formula	symmetry	theory	result
O5Pr2Ti	Pnma	r2SCAN	mean atoms-in-molecules (AIM) basin volume for Pr 17.4 Å^3; mean atoms-in-molecules (AIM) basin volume for Ti 7.8 Å^3; mean atoms-in-molecules (AIM) basin volume for O 15.8 Å^3
Al4Au3SnSr2	P-4m2	r2SCAN	mean atoms-in-molecules (AIM) basin volume for Sr 18.9 Å^3; mean atoms-in-molecules (AIM) basin volume for Au 35.4 Å^3; mean atoms-in-molecules (AIM) basin volume for Al 11.2 Å^3; mean atoms-in-molecules (AIM) basin volume for Sn 30.3 Å^3
ClF2Na	P63/mmc	r2SCAN	mean atoms-in-molecules (AIM) basin volume for Na 8.8 Å^3; mean atoms-in-molecules (AIM) basin volume for Cl 26.4 Å^3; mean atoms-in-molecules (AIM) basin volume for F 15.9 Å^3
AcLaSn6	P4/mmm	r2SCAN	mean atoms-in-molecules (AIM) basin volume for La 23.2 Å^3; mean atoms-in-molecules (AIM) basin volume for Ac 25.8 Å^3; mean atoms-in-molecules (AIM) basin volume for Sn 30.0 Å^3
K3O6PaSn2	P-3m1	r2SCAN	mean atoms-in-molecules (AIM) basin volume for K 19.4 Å^3; mean atoms-in-molecules (AIM) basin volume for Pa 15.5 Å^3; mean atoms-in-molecules (AIM) basin volume for Sn 28.8 Å^3; mean atoms-in-molecules (AIM) basin volume for O 16.2 Å^3
CrCsO8P2	C2/m	r2SCAN+U	mean atoms-in-molecules (AIM) basin volume for Cs 36.2 Å^3; mean atoms-in-molecules (AIM) basin volume for Cr 6.4 Å^3; mean atoms-in-molecules (AIM) basin volume for P 2.9 Å^3; mean atoms-in-molecules (AIM) basin volume for O 15.5 Å^3
N2Sr6Te3	I4/mmm	r2SCAN+rVV10	mean atoms-in-molecules (AIM) basin volume for Sr 20.5 Å^3; mean atoms-in-molecules (AIM) basin volume for N 23.6 Å^3; mean atoms-in-molecules (AIM) basin volume for Te 55.2 Å^3
Cr3MnRh4	I4/mmm	r2SCAN	mean atoms-in-molecules (AIM) basin volume for Cr 10.4 Å^3; mean atoms-in-molecules (AIM) basin volume for Mn 10.7 Å^3; mean atoms-in-molecules (AIM) basin volume for Rh 16.8 Å^3
La4IrIn2	C2/m	r2SCAN	mean atoms-in-molecules (AIM) basin volume for La 27.0 Å^3; mean atoms-in-molecules (AIM) basin volume for Ir 34.1 Å^3; mean atoms-in-molecules (AIM) basin volume for In 40.1 Å^3
Cu3S24Ta14	P1	r2SCAN	mean atoms-in-molecules (AIM) basin volume for Cu 13.5 Å^3; mean atoms-in-molecules (AIM) basin volume for Ta 13.3 Å^3; mean atoms-in-molecules (AIM) basin volume for S 21.3 Å^3
SnSb2O3Br2	P21/m	r2SCAN+rVV10	mean atoms-in-molecules (AIM) basin volume for Sn 25.5 Å^3; mean atoms-in-molecules (AIM) basin volume for Sb 23.5 Å^3; mean atoms-in-molecules (AIM) basin volume for O 14.3 Å^3; mean atoms-in-molecules (AIM) basin volume for Br 38.5 Å^3
Cs4Mn3F10	I4/mmm	r2SCAN+U	mean atoms-in-molecules (AIM) basin volume for Cs 31.5 Å^3; mean atoms-in-molecules (AIM) basin volume for Mn 10.1 Å^3; mean atoms-in-molecules (AIM) basin volume for F 14.5 Å^3